Computed values

Within r2SCAN, MoZr5N5 (space group C2/m) (on the lattice of HfZr5N5) is found to have a mean distance to the nearest neighbour of 2.240 Å and a mean distance from the Mo site to its 6 nearest neighbours of 2.309 Å.
monoclinic YSc<sub>2</sub>Hf<sub>3</sub>N<sub>6</sub> (space group C2/m, No. 12) (+3% equibiaxial strain in (010), other strain components zero) was studied in r2SCAN, where its mean distance to the nearest neighbour equals 2.272 Å, its shortest distance from N to its first shell of neighbours equals 2.225 Å and its longest distance from N to its first shell of neighbours equals 2.438 Å.
A (110)-oriented surface of double perovskite Ba<sub>2</sub>YOsO<sub>6</sub> (film thickness 11.8 Å) was studied in r2SCAN (remark: not the ground state), where its mean distance to the nearest neighbour equals 2.139 Å, its distance between the film's outermost nuclei equals 11.27 Å and its shortest distance between two atoms equals 1.848 Å.
BaSi2 (space group P4332) (+1.5% uniaxial strain along [001], other dimensions held) was studied in HSE06, where its mean distance to the nearest neighbour equals 2.763 Å, its shortest distance from Ba to its first shell of neighbours equals 3.382 Å and its longest distance from Ba to its first shell of neighbours equals 3.429 Å.
Within r2SCAN, a (100)-oriented surface of tetragonal Cs<sub>2</sub>RbNbOF<sub>5</sub> (space group I4mm, No. 107) (film thickness 6.6 Å) is found to have a mean distance to the nearest neighbour of 2.243 Å, a distance between the film's outermost nuclei of 5.365 Å and a shortest distance between two atoms of 1.780 Å.
LaInSe3 (space group Pnma) (on the lattice of LaLuSe3) was studied in r2SCAN, where its mean distance to the nearest neighbour equals 2.775 Å and its mean distance from the In site to its 6 nearest neighbours equals 2.768 Å.